| Crystal | Space group | Method | Result |
|---|---|---|---|
| NaCu4Te2Se | R3m | r2SCAN | conventional cell volume (hexagonal axes) 501.4 Å³; number of atoms in the cell 24; volume per atom 20.89 Å³ |
| beta-CaCr2O4 | - | r2SCAN+U | unit-cell volume (28 atoms) 287.0 Å³ |
| Mg2AgAlPo4 | I-42m | r2SCAN | cell volume V (16 atoms) 565.8 Å³; volume per atom 35.36 Å³ |
| ordered Ge6.5Si0.5C | Cm | r2SCAN+D3(BJ)-ATM | cell volume V (32 atoms) 619.7 Å³ |
| KH2SCl | Pmma | r2SCAN+rVV10 | unit cell volume 225.0 Å³; number of atoms in the cell 10; volume per atom 22.50 Å³ |
| Bi2ZrO4Cl2 | I4/mmm | optB86b-vdW | conventional cell volume 291.4 Å³; number of atoms in the cell 18 |
| CdBr2 | Pnnm | r2SCAN+rVV10 | volume of the unit cell 171.7 Å³; number of atoms in the cell 6; volume per atom 28.61 Å³ |
| Mo3Cu2 | I4/mmm | HSE12s | volume of the unit cell 141.1 Å³; number of atoms in the cell 10 |
| AlB2Sb3 | P3m1 | r2SCAN | volume of the unit cell 130.1 Å³; number of atoms in the cell 6 |
| SnVI4 | C2/m | r2SCAN+U+rVV10 | cell volume V (Z = 2) 444.1 Å³; volume per atom 37.01 Å³ |
| Ga2TaO3 | Pm | r2SCAN | cell volume V 977.5 Å³; number of atoms in the cell 66 |
| ErIr2In | Fm-3m | r2SCAN | cell volume (16 atoms) 284.8 Å³; volume per atom 17.80 Å³ |
| ordered Sn0.5Ge0.5 | R-3m | PBE | conventional cell volume (hexagonal axes, 12 atoms) 364.5 Å³; volume per atom 30.38 Å³ |
| fluorite-type BaBr2 | Fm-3m | r2SCAN | cell volume V (12 atoms) 461.0 Å³ |
| D019 Mn3Ge | - | r2SCAN+D3 | cell volume V 106.8 Å³; number of formula units Z 2 |
| NaCl-type InSe | - | r2SCAN | unit cell volume (Z = 4) 202.2 Å³; volume per atom 25.27 Å³ |
| RbCaSb | P4/nmm | PBE | conventional cell volume 250.0 Å³; number of atoms in the cell 6; volume per atom 41.67 Å³ |
| Sb | Cmmm | PBEsol | volume of the unit cell 57.50 Å³; number of atoms in the cell 2; volume per atom 28.75 Å³ |
| PaIrSn | F-43m | r2SCAN | conventional cell volume 286.8 Å³; number of formula units Z 4; volume per atom 23.90 Å³ |
| TaIr3Al2 | P4/mmm | r2SCAN | conventional cell volume 85.02 Å³; number of formula units Z 1; volume per atom 14.17 Å³ |
| C3H4ON2S | P-1 | r2SCAN+rVV10 | unit cell volume (Z = 2) 217.6 Å³ |
| HfCoPdIn | P-43m | PBEsol | volume of the conventional unit cell (16 atoms) 254.5 Å³ |
| RbCoH3 | P63/mmc | r2SCAN | unit cell volume 136.5 Å³; number of formula units Z 2 |
| Pt5Au | P-62m | PET-OMat-S (machine-learned potential) | volume of the unit cell (Z = 1) 96.26 Å³ |